Q: What does DFT-HSE06 give for a disordered solid solution of InTa₀.₂₅Nb₀.₇₅O₄ (P2/c)?
A: The gaps to the conduction edge at other points (near k = (0.23, 0, −0.4)) is 4.95 eV, the gaps to the conduction edge at other points (zone-boundary point k = (0, 0.5, 0)) is 4.96 eV, the gaps to the conduction edge at other points (near k = (0.04, 0.5, −0.13)) is 4.98 eV and the gaps to the conduction edge at other points (near k = (0.27, 0.5, −0.36)) is 5.16 eV.

Task: estimate the DFT-r2SCAN result for Rb₃In₃RhO₈ (R-3m).
Answer: volume 16 Å³ per atom